TiMnSi [P-62m] | DFT-r2SCAN | volume of the conventional unit cell: 128.5 Å³ | number of formula units Z: 3
Zn2C [Fm-3m] | r²SCAN+rVV10 | volume of the conventional unit cell (Z = 4): 136.5 Å³ | volume per atom: 11.38 Å³
Ga6In2N [Fm-3m] | PET-OMat-S (machine-learned potential) | unit cell volume (36 atoms): 716.0 Å³
Au2AgAl [P4/mmm] | DFT-r2SCAN | unit cell volume (4 atoms): 66.73 Å³
AgCdInSe3 [Cm] | r²SCAN+rVV10 | unit cell volume (Z = 2): 334.8 Å³
Al (aluminum) | DFT-PBEsol | volume of the conventional unit cell: 64.62 Å³ | number of atoms in the cell: 4 | volume per atom: 16.15 Å³
Au3Cu4 [Fmmm] | DFT-PBEsol | unit cell volume: 386.1 Å³ | number of atoms in the cell: 28 | volume per atom: 13.79 Å³
Y4BS3 [Cmmm] | r²SCAN-L | cell volume: 331.9 Å³ | number of formula units Z: 2 | volume per atom: 20.74 Å³
MnTe2 [P-3m1] | r²SCAN+rVV10 | cell volume (3 atoms): 78.96 Å³ | volume per atom: 26.32 Å³
BaSn5 [P6/mmm] | DFT-PBE | volume of the unit cell (6 atoms): 196.4 Å³
NaAgF3 [Pnma] | DFT-r2SCAN | unit cell volume (20 atoms): 277.6 Å³
1T-palladium disulfide [P-3m1] | rVV10 | volume of the unit cell (Z = 1): 54.81 Å³